crystal	symmetry	case	theory	remark	result
monoclinic HfO2	P21/c	W on Hf's site next to interstitial O	HSE06	the host may rearrange around W_Hf–O_i(-4)	binding energy E$_{b}$ for W$_\text{Hf}^{-1}$ + O$_\text{i}^{-2}$ + e⁻ → (W$_\text{Hf}$-O$_\text{i}$)$^{-4}$ (positive if bound) 0.06 eV
alpha-Al2O3	R-3c	Hf on Al's site next to La on Al's site	PBE0	Hf_Al–La_Al(+3) may not be converged	binding energy E$_{b}$ for Hf$_\text{Al}^{+1}$ + La$_\text{Al}^{+2}$ → (Hf$_\text{Al}$-La$_\text{Al}$)$^{+3}$ (positive if bound) -0.21 eV